{"formula": "tetragonal Ba₅Au₂O₈ (barium gold oxide)", "sg": "I4/mmm, #139", "case": "mobile holes (h⁺)", "xc": "HSE06 with spin–orbit coupling", "Seebeck coefficient at 900 K (doping 1e+18 per cm³) [μV/K]": 780, "Seebeck coefficient at 900 K (doping 1e+19 per cm³) [μV/K]": 581, "Seebeck coefficient at 900 K (doping 1e+20 per cm³) [μV/K]": 384, "Seebeck coefficient at 900 K (doping 1e+21 per cm³) [μV/K]": 195}
{"formula": "monoclinic CoSb₂", "case": "mobile holes (h⁺)", "xc": "r2SCAN with spin–orbit coupling", "remark": "The undoped crystal's own electrons and holes change the coefficient by 10 μV/K or more up to 10²⁰ per cm³ at 300 K, up to 10²⁰ at 600 K and up to 10²¹ at 900 K, and the second set's often at heavier doping and lower temperature too. Those values, of which some even have their sign reversed, hang on the overlap, and on giving electrons and holes the same relaxation time. HSE06 gives these bands no gap", "Seebeck coefficient at 900 K (doping 1e+18 per cm³) [μV/K]": -8, "Seebeck coefficient at 900 K (doping 1e+19 per cm³) [μV/K]": -7, "Seebeck coefficient at 900 K (doping 1e+20 per cm³) [μV/K]": 6, "Seebeck coefficient at 900 K (doping 1e+21 per cm³) [μV/K]": 57}
{"formula": "orthorhombic ordered Ba₀.₇₅Sr₀.₂₅O", "sg": "Cmmm, #65", "case": "mobile holes (h⁺)", "xc": "r2SCAN with spin–orbit coupling", "Seebeck coefficient at 900 K (doping 1e+18 per cm³) [μV/K]": 790, "Seebeck coefficient at 900 K (doping 1e+19 per cm³) [μV/K]": 592, "Seebeck coefficient at 900 K (doping 1e+20 per cm³) [μV/K]": 396, "Seebeck coefficient at 900 K (doping 1e+21 per cm³) [μV/K]": 217}
{"formula": "tetragonal Ba₂Sr₂P₂O", "sg": "I4/mmm, #139", "case": "mobile holes (h⁺)", "xc": "HSE06 with spin–orbit coupling", "Seebeck coefficient at 900 K (doping 1e+18 per cm³) [μV/K]": 646, "Seebeck coefficient at 900 K (doping 1e+19 per cm³) [μV/K]": 453, "Seebeck coefficient at 900 K (doping 1e+20 per cm³) [μV/K]": 269, "Seebeck coefficient at 900 K (doping 1e+21 per cm³) [μV/K]": 140}
{"formula": "monoclinic La₂AuAs₂O", "sg": "C2/m, #12", "case": "mobile holes (h⁺)", "xc": "r2SCAN with spin–orbit coupling", "remark": "The undoped crystal's own electrons and holes change the coefficient by 10 μV/K or more up to 10¹⁹ per cm³ at 300 K, up to 10²⁰ at 600 K and up to 10²⁰ at 900 K, and the second set's often at heavier doping and lower temperature too. Those values, of which some even have their sign reversed, hang on the gap, and on giving electrons and holes the same relaxation time. r2SCAN usually makes a gap too narrow. HSE06 gives these bands a gap of 0.27 eV", "Seebeck coefficient at 900 K (doping 1e+18 per cm³) [μV/K]": 1, "Seebeck coefficient at 900 K (doping 1e+19 per cm³) [μV/K]": 18, "Seebeck coefficient at 900 K (doping 1e+20 per cm³) [μV/K]": 117, "Seebeck coefficient at 900 K (doping 1e+21 per cm³) [μV/K]": 45}
{"formula": "orthorhombic Cu₂C₃N₃H₃I₂", "sg": "Cmc2₁, #36", "case": "n-type conduction", "xc": "HSE06 with spin–orbit coupling", "Seebeck coefficient at 900 K (doping 1e+18 per cm³) [μV/K]": -760, "Seebeck coefficient at 900 K (doping 1e+19 per cm³) [μV/K]": -562, "Seebeck coefficient at 900 K (doping 1e+20 per cm³) [μV/K]": -363, "Seebeck coefficient at 900 K (doping 1e+21 per cm³) [μV/K]": -166}
{"formula": "tetragonal ZnBeTe₂ (zinc beryllium telluride)", "sg": "P-4m2, #115", "case": "mobile holes (h⁺)", "xc": "r2SCAN with spin–orbit coupling", "Seebeck coefficient at 900 K (doping 1e+18 per cm³) [μV/K]": 600, "Seebeck coefficient at 900 K (doping 1e+19 per cm³) [μV/K]": 404, "Seebeck coefficient at 900 K (doping 1e+20 per cm³) [μV/K]": 222, "Seebeck coefficient at 900 K (doping 1e+21 per cm³) [μV/K]": 87}
{"formula": "monoclinic BaSiO₃", "sg": "C2/c, #15", "case": "n-type conduction", "xc": "HSE06 with spin–orbit coupling", "Seebeck coefficient at 900 K (doping 1e+18 per cm³) [μV/K]": -539, "Seebeck coefficient at 900 K (doping 1e+19 per cm³) [μV/K]": -342, "Seebeck coefficient at 900 K (doping 1e+20 per cm³) [μV/K]": -159}
{"formula": "TlHoS2", "sg": "R-3m", "case": "electrons", "xc": "r2SCAN with spin–orbit coupling", "Seebeck coefficient at 900 K (doping 1e+18 per cm³) [μV/K]": -743, "Seebeck coefficient at 900 K (doping 1e+19 per cm³) [μV/K]": -545, "Seebeck coefficient at 900 K (doping 1e+20 per cm³) [μV/K]": -348, "Seebeck coefficient at 900 K (doping 1e+21 per cm³) [μV/K]": -163}
{"formula": "KNO₃ phase IV", "sg": "Pnma, #62", "case": "n-type conduction", "xc": "HSE06 with spin–orbit coupling", "remark": "The electrons are so heavy that they may hop rather than move in bands, which the calculation assumes", "Seebeck coefficient at 900 K (doping 1e+18 per cm³) [μV/K]": -820, "Seebeck coefficient at 900 K (doping 1e+19 per cm³) [μV/K]": -621, "Seebeck coefficient at 900 K (doping 1e+20 per cm³) [μV/K]": -423, "Seebeck coefficient at 900 K (doping 1e+21 per cm³) [μV/K]": -222}
{"formula": "trigonal KLaFe(CN)₆", "sg": "P-31c, #163", "case": "n-type conduction", "xc": "r2SCAN with spin–orbit coupling", "remark": "The electrons are so heavy that they may hop rather than move in bands, which the calculation assumes", "Seebeck coefficient at 900 K (doping 1e+18 per cm³) [μV/K]": -923, "Seebeck coefficient at 900 K (doping 1e+19 per cm³) [μV/K]": -726, "Seebeck coefficient at 900 K (doping 1e+20 per cm³) [μV/K]": -527, "Seebeck coefficient at 900 K (doping 1e+21 per cm³) [μV/K]": -329}
{"formula": "La3(BO3)S3", "sg": "P-1", "case": "electrons", "xc": "HSE06 with spin–orbit coupling", "Seebeck coefficient at 900 K (doping 1e+18 per cm³) [μV/K]": -585, "Seebeck coefficient at 900 K (doping 1e+19 per cm³) [μV/K]": -386, "Seebeck coefficient at 900 K (doping 1e+20 per cm³) [μV/K]": -189}
{"formula": "hexagonal AgF (silver fluoride)", "sg": "P6₃/mmc, #194", "case": "n-type conduction", "xc": "r2SCAN with spin–orbit coupling", "remark": "The undoped crystal's own electrons and holes change the coefficient by 10 μV/K or more up to 10¹⁹ per cm³ at 300 K, up to 10¹⁹ at 600 K and up to 10²⁰ at 900 K, and the second set's often at heavier doping and lower temperature too. Those values hang on the gap, and on giving electrons and holes the same relaxation time. r2SCAN usually makes a gap too narrow. HSE06 gives these bands a gap of 1.43 eV", "Seebeck coefficient at 900 K (doping 1e+18 per cm³) [μV/K]": -88, "Seebeck coefficient at 900 K (doping 1e+19 per cm³) [μV/K]": -91, "Seebeck coefficient at 900 K (doping 1e+20 per cm³) [μV/K]": -104}
{"formula": "tetragonal GaOF", "sg": "P4₁2₁2, #92", "case": "mobile holes (h⁺)", "xc": "HSE06 with spin–orbit coupling", "Seebeck coefficient at 900 K (doping 1e+18 per cm³) [μV/K]": 820, "Seebeck coefficient at 900 K (doping 1e+19 per cm³) [μV/K]": 622, "Seebeck coefficient at 900 K (doping 1e+20 per cm³) [μV/K]": 424, "Seebeck coefficient at 900 K (doping 1e+21 per cm³) [μV/K]": 231}
{"formula": "orthorhombic Sr₃Ga₂N₄ (strontium gallium nitride)", "sg": "Pnna, #52", "case": "mobile holes (h⁺)", "xc": "r2SCAN with spin–orbit coupling", "Seebeck coefficient at 900 K (doping 1e+18 per cm³) [μV/K]": 842, "Seebeck coefficient at 900 K (doping 1e+19 per cm³) [μV/K]": 644, "Seebeck coefficient at 900 K (doping 1e+20 per cm³) [μV/K]": 446, "Seebeck coefficient at 900 K (doping 1e+21 per cm³) [μV/K]": 247}
{"formula": "rosiaite (PbSb₂O₆)", "case": "mobile holes (h⁺)", "xc": "r2SCAN with spin–orbit coupling", "Seebeck coefficient at 900 K (doping 1e+18 per cm³) [μV/K]": 679, "Seebeck coefficient at 900 K (doping 1e+19 per cm³) [μV/K]": 481, "Seebeck coefficient at 900 K (doping 1e+20 per cm³) [μV/K]": 289, "Seebeck coefficient at 900 K (doping 1e+21 per cm³) [μV/K]": 136}
{"formula": "half-Heusler HoNiBi", "case": "n-type conduction", "xc": "r2SCAN with spin–orbit coupling", "remark": "The undoped crystal's own electrons and holes change the coefficient by 10 μV/K or more up to 10¹⁸ per cm³ at 300 K, up to 10²⁰ at 600 K and up to 10²⁰ at 900 K, and the second set's often at heavier doping and lower temperature too. Those values hang on the gap, and on giving electrons and holes the same relaxation time. In the DFT code and without spin-orbit coupling, HSE06 gives these bands a gap of 0.30 eV", "Seebeck coefficient at 900 K (doping 1e+18 per cm³) [μV/K]": -20, "Seebeck coefficient at 900 K (doping 1e+19 per cm³) [μV/K]": -51, "Seebeck coefficient at 900 K (doping 1e+20 per cm³) [μV/K]": -230, "Seebeck coefficient at 900 K (doping 1e+21 per cm³) [μV/K]": -143}
{"formula": "IrSbS", "sg": "Pca21", "case": "electrons", "xc": "HSE06 with spin–orbit coupling", "Seebeck coefficient at 900 K (doping 1e+18 per cm³) [μV/K]": -600, "Seebeck coefficient at 900 K (doping 1e+19 per cm³) [μV/K]": -403, "Seebeck coefficient at 900 K (doping 1e+20 per cm³) [μV/K]": -219, "Seebeck coefficient at 900 K (doping 1e+21 per cm³) [μV/K]": -116}
{"formula": "alpha-TeO₂", "sg": "P4₁2₁2, #92", "case": "mobile holes (h⁺)", "xc": "HSE06 with spin–orbit coupling", "Seebeck coefficient at 900 K (doping 1e+18 per cm³) [μV/K]": 823, "Seebeck coefficient at 900 K (doping 1e+19 per cm³) [μV/K]": 625, "Seebeck coefficient at 900 K (doping 1e+20 per cm³) [μV/K]": 426, "Seebeck coefficient at 900 K (doping 1e+21 per cm³) [μV/K]": 229}
{"formula": "rock-salt CsBr", "sg": "Fm-3m", "case": "holes", "xc": "HSE06 with spin–orbit coupling", "Seebeck coefficient at 900 K (doping 1e+18 per cm³) [μV/K]": 862, "Seebeck coefficient at 900 K (doping 1e+19 per cm³) [μV/K]": 664, "Seebeck coefficient at 900 K (doping 1e+20 per cm³) [μV/K]": 465, "Seebeck coefficient at 900 K (doping 1e+21 per cm³) [μV/K]": 268}
{"formula": "hexagonal CsTbS₂ (cesium terbium sulfide)", "sg": "P6₃/mmc, #194", "case": "n-type conduction", "xc": "r2SCAN with spin–orbit coupling", "Seebeck coefficient at 900 K (doping 1e+18 per cm³) [μV/K]": -658, "Seebeck coefficient at 900 K (doping 1e+19 per cm³) [μV/K]": -460, "Seebeck coefficient at 900 K (doping 1e+20 per cm³) [μV/K]": -265, "Seebeck coefficient at 900 K (doping 1e+21 per cm³) [μV/K]": -98}
{"formula": "Sr2WO5", "sg": "C2/c", "case": "holes", "xc": "HSE06 with spin–orbit coupling", "Seebeck coefficient at 900 K (doping 1e+18 per cm³) [μV/K]": 752, "Seebeck coefficient at 900 K (doping 1e+19 per cm³) [μV/K]": 554, "Seebeck coefficient at 900 K (doping 1e+20 per cm³) [μV/K]": 357, "Seebeck coefficient at 900 K (doping 1e+21 per cm³) [μV/K]": 172}
{"formula": "gamma-Ba₄Ta₂O₉", "sg": "P6₃/m, #176", "case": "mobile holes (h⁺)", "xc": "HSE06 with spin–orbit coupling", "remark": "The holes are so heavy that they may hop rather than move in bands, which the calculation assumes", "Seebeck coefficient at 900 K (doping 1e+18 per cm³) [μV/K]": 827, "Seebeck coefficient at 900 K (doping 1e+19 per cm³) [μV/K]": 629, "Seebeck coefficient at 900 K (doping 1e+20 per cm³) [μV/K]": 430, "Seebeck coefficient at 900 K (doping 1e+21 per cm³) [μV/K]": 232}
{"formula": "BiAsSe3", "sg": "P21/m", "case": "electrons", "xc": "r2SCAN with spin–orbit coupling", "remark": "The undoped crystal's own electrons and holes change the coefficient by 10 μV/K or more up to 10¹⁸ per cm³ at 300 K, up to 10¹⁹ at 600 K and up to 10²⁰ at 900 K, and the second set's often at heavier doping and lower temperature too. Those values, of which some even have their sign reversed, hang on the gap, and on giving electrons and holes the same relaxation time. r2SCAN usually makes a gap too narrow. HSE06 gives these bands a gap of 0.30 eV", "Seebeck coefficient at 900 K (doping 1e+20 per cm³) [μV/K]": -169, "Seebeck coefficient at 900 K (doping 1e+21 per cm³) [μV/K]": -74}
{"formula": "cubic Cs₂PoBr₆", "sg": "Fm-3m, #225", "case": "mobile holes (h⁺)", "xc": "r2SCAN with spin–orbit coupling", "Seebeck coefficient at 900 K (doping 1e+18 per cm³) [μV/K]": 775, "Seebeck coefficient at 900 K (doping 1e+19 per cm³) [μV/K]": 576, "Seebeck coefficient at 900 K (doping 1e+20 per cm³) [μV/K]": 377, "Seebeck coefficient at 900 K (doping 1e+21 per cm³) [μV/K]": 177}
{"formula": "Sr2CaIn2As4", "sg": "C2/m", "case": "electrons", "xc": "HSE06 with spin–orbit coupling", "Seebeck coefficient at 900 K (doping 1e+18 per cm³) [μV/K]": -360, "Seebeck coefficient at 900 K (doping 1e+19 per cm³) [μV/K]": -385, "Seebeck coefficient at 900 K (doping 1e+20 per cm³) [μV/K]": -212, "Seebeck coefficient at 900 K (doping 1e+21 per cm³) [μV/K]": -70}
{"formula": "BaPd2P4", "sg": "I4/mmm", "case": "holes", "xc": "r2SCAN with spin–orbit coupling", "remark": "The undoped crystal's own electrons and holes change the coefficient by 10 μV/K or more up to 10²¹ per cm³ at 300 K, up to 10²¹ at 600 K and up to 10²¹ at 900 K, and the second set's often at heavier doping and lower temperature too. Those values hang on the overlap, and on giving electrons and holes the same relaxation time. r2SCAN can close a real gap. HSE06 gives these bands no gap", "Seebeck coefficient at 900 K (doping 1e+18 per cm³) [μV/K]": 31, "Seebeck coefficient at 900 K (doping 1e+19 per cm³) [μV/K]": 31, "Seebeck coefficient at 900 K (doping 1e+20 per cm³) [μV/K]": 32, "Seebeck coefficient at 900 K (doping 1e+21 per cm³) [μV/K]": 36}
{"formula": "cubic Ir₃Ge₇ (iridium germanide)", "sg": "Im-3m, #229", "case": "mobile holes (h⁺)", "xc": "HSE06 with spin–orbit coupling", "Seebeck coefficient at 900 K (doping 1e+18 per cm³) [μV/K]": 43, "Seebeck coefficient at 900 K (doping 1e+19 per cm³) [μV/K]": 44, "Seebeck coefficient at 900 K (doping 1e+20 per cm³) [μV/K]": 52, "Seebeck coefficient at 900 K (doping 1e+21 per cm³) [μV/K]": 60}
{"formula": "hexagonal BaGa₄O₇ (barium gallium oxide)", "sg": "P6₃/m, #176", "case": "mobile holes (h⁺)", "xc": "r2SCAN with spin–orbit coupling", "Seebeck coefficient at 900 K (doping 1e+18 per cm³) [μV/K]": 878, "Seebeck coefficient at 900 K (doping 1e+19 per cm³) [μV/K]": 679, "Seebeck coefficient at 900 K (doping 1e+20 per cm³) [μV/K]": 481, "Seebeck coefficient at 900 K (doping 1e+21 per cm³) [μV/K]": 284}
{"formula": "SrTe2", "sg": "I4/mcm", "case": "electrons", "xc": "HSE06 with spin–orbit coupling", "Seebeck coefficient at 900 K (doping 1e+18 per cm³) [μV/K]": -398, "Seebeck coefficient at 900 K (doping 1e+19 per cm³) [μV/K]": -557, "Seebeck coefficient at 900 K (doping 1e+20 per cm³) [μV/K]": -369, "Seebeck coefficient at 900 K (doping 1e+21 per cm³) [μV/K]": -181}
{"formula": "orthorhombic Cs₂S₂ (cesium sulfide)", "sg": "Immm, #71", "case": "mobile holes (h⁺)", "xc": "HSE06 with spin–orbit coupling", "Seebeck coefficient at 900 K (doping 1e+18 per cm³) [μV/K]": 717, "Seebeck coefficient at 900 K (doping 1e+19 per cm³) [μV/K]": 519, "Seebeck coefficient at 900 K (doping 1e+20 per cm³) [μV/K]": 324, "Seebeck coefficient at 900 K (doping 1e+21 per cm³) [μV/K]": 148}
{"formula": "triclinic C₆H₁₂Li₂O₁₂S₂", "sg": "P-1, #2", "case": "n-type conduction", "xc": "r2SCAN with spin–orbit coupling", "remark": "The electrons are so heavy that they may hop rather than move in bands, which the calculation assumes", "Seebeck coefficient at 900 K (doping 1e+18 per cm³) [μV/K]": -753, "Seebeck coefficient at 900 K (doping 1e+19 per cm³) [μV/K]": -554, "Seebeck coefficient at 900 K (doping 1e+20 per cm³) [μV/K]": -355, "Seebeck coefficient at 900 K (doping 1e+21 per cm³) [μV/K]": -145}